DFT results

According to DFT-HSE06, chalcopyrite BeSiAs<sub>2</sub> (I-42d) has a unit cell volume (16 atoms) of 301.6 Å³.
According to PET-OMat-S (machine-learned potential), PdPtHgTe<sub>3</sub> (C2/m) has a unit cell volume (24 atoms) of 612.7 Å³.
According to CHGNet 0.3.0 (machine-learned potential), LaSc<sub>2</sub>BiO<sub>6</sub> (R32) has a unit cell volume (hexagonal axes) of 402.5 Å³ and a number of atoms in the cell of 30.
According to DFT-HSE06, vanadium disilicide (Cmcm) has a unit cell volume of 153.5 Å³ and a number of atoms in the cell of 12.